DFT results

## monoclinic NbI3 (niobium triiodide) (space group C2/m, no. 12)
r2SCAN+rVV10 results
modulus of rigidity (G): 10.0 GPa
elastic modulus: 24.2 GPa
Poisson's ratio ν: 0.21
ρ: 5.41 g/cm^3
hydrostatic bulk modulus: 13.4 GPa
AU: 0.29

## orthorhombic GaRhO3 (space group Cmc2_1, no. 36)
r2SCAN with spin–orbit coupling results
SOC-induced valence-band spin splitting: 100 meV
spin-orbit-induced spin splitting in the conduction band: 46 meV

## tetragonal Sc4PdIn3 (space group P4/mmm, no. 123)
DFT-r2SCAN results
calculated band gap: 0.00 eV

## tetragonal ordered GaP0.25As0.25Sb0.5 (space group P-4m2, no. 115)
rSCAN results
calculated band gap: 0.41 eV

## Cs2AgAuCl2F4 (space group Fmmm)
OFR2 results
average electron effective mass: 0.53 m_0

## 1:2 ordered perovskite barium magnesium tantalate, potassium-for-barium substitution (K_Ba), Wyckoff 2d, x = 1/3, y = 2/3, z = 0.34
r2SCAN with HSE06 band edges results
remark: further charges may be stable
no-phonon line energy for electron trapping by the defect in charge state 0: 4.16 eV
Franck-Condon shift dFC for capture of an electron by a center of charge 0: 1.22 eV
average phonon energy ⟨ħω⟩ for electron trapping at a defect of charge 0: 52 meV
lower-bound estimate of the Huang–Rhys parameter S for electron trapping in charge state 0: 23.3
classical barrier for nonradiative electron capture in the 0 charge state: 1.78 eV
luminescence band maximum for radiative capture of an electron by the defect with charge 0: 2.94 eV

## Ge (germanium), complex of a substitutional gallium dopant and oxygen in an interstitial position (Ga_Ge–O_i)
DFT-HSE06 results
Eb (Fermi level at the valence band maximum, energy cost of separating the pair): -0.02 eV
Eb (Fermi level in the middle of the gap, energy cost of separating the pair): -0.02 eV
Eb (Fermi level at the conduction band minimum, energy cost of separating the pair): -0.02 eV
Eb (neutral pair from neutral constituents, energy cost of separating the pair): -0.02 eV

## monoclinic AlGaS2Te (space group Cc, no. 9)
MS1 results
remark: doubtful
hole conductivity effective mass (directional harmonic mean): 1.930 m_0

## rhombohedral MgIr5 (space group R32, no. 155)
DFT-r2SCAN results
5d orbital population per Ir atom (occupied states): 8.0
EF-referenced center of mass of the occupied Ir 5d partial DOS: -3.74 eV

## P6322 Ni3N(10-11) on P21/c As2Se3(010)
r2SCAN+rVV10 with HSE06 band edges results
remark: this method failed a lab check: a barrier's change between two metals on one substrate
electron Schottky barrier: 1.09 eV
hole Schottky barrier: 0.873 eV

## monoclinic SrSbO2F (space group P2_1/m, no. 11)
DFT-r2SCAN results
electron effective mass along b: 0.57 m_0
conduction-band effective mass along a: 0.63 m_0
out-of-plane (⊥ ab) electron effective mass m*: 38 m_0

## monoclinic Zn2Sn2As3N (space group C2, no. 5)
DFT-HSE06 results
calculated band gap: 0.28 eV

## BaCaIr4 (space group F-43m), (111) surface
DFT-r2SCAN results
surface energy: 1.13 J/m^2

## Ca2Pt2Ga3Ge (space group Cm)
DFT-r2SCAN results
enthalpy of formation: -0.83 eV/atom

## cubic HfOS (hafnium oxysulfide) (space group P2_13, no. 198), conduction electrons
r2SCAN with spin–orbit coupling results
Seebeck coefficient S at T = 600 K and doping concentration 1e+18 cm⁻³: -717 μV K⁻¹
Seebeck coefficient S at T = 600 K and doping concentration 1e+19 cm⁻³: -519 μV K⁻¹
Seebeck coefficient S at T = 600 K and doping concentration 1e+20 cm⁻³: -323 μV K⁻¹
Seebeck coefficient S at T = 600 K and doping concentration 1e+21 cm⁻³: -143 μV K⁻¹

## rhombohedral Ti2Co3Zn2 (space group R-3m, no. 166)
DFT-r2SCAN results
modulus of rigidity (G): 44.5 GPa
elastic modulus: 119 GPa
Poisson's ratio ν: 0.34
ρ: 7.20 g/cm^3
hydrostatic bulk modulus: 125 GPa
AU: 2.9

## Lu3SiN (space group Cmcm)
MACE-MPA-0 (machine-learned potential) results
V/N: 18.9 A^3/atom

## rhombohedral SrRhF6 (space group R-3, no. 148)
DFT-r2SCAN results
average Bader volume of Sr: 17.8 Å³
average Bader volume of F: 15.8 Å³

## tetragonal AlZrIn6 (space group P4/mmm, no. 123), constrained to the MgZrIn6 lattice
DFT-r2SCAN results
D(E) averaged from about 0.2 eV below to about 0.2 eV above EF: 0.351 states/eV per atom

## Ir2FeGa (space group Fm-3m)
DFT-r2SCAN results
density of states at the Fermi level with spin-orbit coupling: 0.52 per eV per atom

## monoclinic BaGa2As2 (space group P2_1/c, no. 14), silicon-for-arsenic substitution (Si_As), 4e site at (0.24, 0.68, 0.05), most favorable growth conditions for the defect
r2SCAN+rVV10 with HSE06 band edges results
remark: further charges may be stable
charge-state -1 formation energy (EF at the VB maximum): 1.41 eV

## monoclinic Sb4Te (space group P2_1/m, no. 11)
rev-vdW-DF2 results
V/N: 31.2 A^3/atom

## YBiMoO6 (space group P-31c)
r2SCAN shifted to the HSE06 gap results
RI (long-wavelength limit): 2.50
high-frequency dielectric constant ε∞: 6.24
n at 589 nm: 2.74
static electronic birefringence: 0.059
optical anisotropy Δn (589 nm): 0.043
photon energy hν at the 1 per micron onset of direct absorption: 2.52 eV

## orthorhombic Rb2VBr6 (space group Immm, no. 71)
r2SCAN+U+rVV10 shifted to the HSE06 gap results
calculated optical absorption onset relative to Eg: 0.33 eV
photon energy hν at the 10 per micron onset of direct absorption: 2.05 eV
absorption coefficient at 589 nm from direct transitions: 21 per μm
theoretical maximum power conversion efficiency of a 0.5 μm thick solar cell from direct absorption: 22.9 %

## monoclinic TlLaP2S6 (space group P2_1/c, no. 14)
r2SCAN+rVV10 shifted to the HSE06 gap results
index of refraction for b-polarized light (589 nm): 2.52
589 nm refractive index along an indicatrix axis inclined at 6° to a: 2.55
589 nm index of refraction with vibration direction nearly normal to (001): 2.65

## L12 HfIr3(100)/tetragonal Cu2CdSnS4(001) stack
r2SCAN+rVV10 results
remark: this method failed a lab check: work of separation
ideal work of separation: 2.71 J/m^2

## tetragonal Sc2Pd9Sn (space group P4/mmm, no. 123)
DFT-r2SCAN results
Sc 3d partial density of states at the Fermi level per eV per Sc atom: 0.33
Pd 4d partial density of states at the Fermi level per eV per Pd atom: 0.38
Sn 5s partial density of states at the Fermi level per eV per Sn atom: 0.081
Sn 5p partial density of states at the Fermi level per eV per Sn atom: 0.30

## Ba2InSbSe5 (space group Cmc21)
r2SCAN+rVV10 results
hull distance: 0.0 meV/atom
atomization energy per atom: 4.00 eV/atom
ρ: 5.59 g/cm^3
formation energy per atom including spin-orbit coupling: -1.400 eV/atom
experimental value: Ba2InSbSe5 (orthorhombic): density 5.65 g/cm³ (153 K, calculated from X-ray cell)

## SrCaMgP2 (space group Cmc21)
PET-MAD-S 1.6 (machine-learned potential) results
wavenumber of the lowest-lying optical phonon at the Brillouin zone centre (negative if imaginary): 89.96 cm⁻¹
direction-averaged lattice contribution to the thermal conductivity at room temperature: 2.804 W/(m·K)
mean κ_lat of the monoisotopic crystal at room temperature: 2.830 W/(m·K)

## monoclinic Mg2PdZn6 (space group C2/m, no. 12)
DFT-r2SCAN results
V/N: 16.1 A^3/atom

## orthorhombic Ge3O4 (space group Pbam, no. 55)
DFT-r2SCAN results
ωLO,max: 691 cm⁻¹

## Na3Sr2YbBi3 (space group Amm2)
r2SCAN+rVV10 results
average Bader volume of Na: 10.4 Å³
average Bader volume of Sr: 23.3 Å³
average Bader volume of Yb: 22.9 Å³
average Bader volume of Bi: 61.5 Å³